With DFT-r2SCAN, we obtain for Rb3InI6O18 [P-1, no. 2] an elastic tensor component C44 of 18.6 GPa, an elastic tensor component C55 of 20.8 GPa, an elastic tensor component C66 of 19.4 GPa, an elastic tensor component C14 of 0.3 GPa, an elastic tensor component C15 of -2.9 GPa and an elastic tensor component C16 of 2.9 GPa.